Computed values

With PET-MAD-S 1.6 (machine-learned potential), we obtain for tantalum molybdenum silicide (TaMoSi$_{2}$) (space group R-3m) a conventional cell volume (hexagonal axes, 12 atoms) of 193.9 Å³. With PBE, we obtain for the Ti-Pt-Zn compound TiPtZn$_{2}$ (space group Fm-3m) a conventional cell volume of 235.7 Å³ and a number of formula units Z of 4. Calculations on Na$_{3}$BN$_{2}$ (space group P4$_{2}$/mnm) with r2SCAN yield a conventional cell volume of 165.1 Å³ and a number of atoms in the cell of 12. With SevenNet-0 (machine-learned potential), we obtain for scandium tantalate (ScTaO$_{4}$) (space group Cmmm) a conventional cell volume (Z = 2) of 146.9 Å³. With r2SCAN, we obtain for the Hf-Sc-Co compound HfSc$_{3}$Co$_{2}$ (space group Fmm2) a conventional cell volume (Z = 4) of 438.9 Å³. With PW91, we obtain for Na$_{4}$H$_{3}$F (space group Pm-3m) a conventional cell volume of 109.0 Å³ and a number of formula units Z of 1. With LDA, we obtain for Bi$_{2}$Se$_{2}$S (space group R3m) a conventional cell volume (hexagonal axes) of 392.1 Å³, a number of atoms in the cell of 15 and a volume per atom of 26.14 Å³. Calculations on Pb$_{2}$SnSTe$_{2}$ (space group I4/mmm) with HSE06 yield a conventional cell volume of 378.3 Å³, a number of atoms in the cell of 12 and a volume per atom of 31.52 Å³. With r2SCAN, we obtain for the Sr-Mg-Ir compound SrMg$_{9}$Ir$_{2}$ (space group I4$_{1}$/amd) a conventional cell volume of 1031 Å³ and a number of atoms in the cell of 48. With r²SCAN+U, we obtain for CaSmNiFeO$_{6}$ (space group P2$_{1}$) a conventional cell volume (20 atoms) of 217.4 Å³. Calculations on CsTa28Nb16Bi8 (space group Amm2) with r2SCAN yield a conventional cell volume (Z = 2) of 2239 Å³. With r2SCAN, we obtain for Mg$_{3}$ZnSTe$_{3}$ (space group Pmm2) a conventional cell volume (8 atoms) of 235.6 Å³. Calculations on the Ti-Tl compound Ti$_{2}$Tl$_{3}$ (space group Fdd2) with r2SCAN yield a conventional cell volume of 859.9 Å³ and a number of formula units Z of 8. Calculations on iridium rhodium silicide (IrRh$_{2}$Si$_{2}$) (space group C2/m) with PBEsol yield a conventional cell volume (10 atoms) of 138.0 Å³. With r2SCAN, we obtain for tantalum aluminum silicide (Ta$_{6}$AlSi) (space group Pm-3) a conventional cell volume of 135.7 Å³, a number of formula units Z of 1 and a volume per atom of 16.96 Å³. With PBEsol, we obtain for AlB2-type zirconium diboride a conventional cell volume of 30.23 Å³ and a number of formula units Z of 1.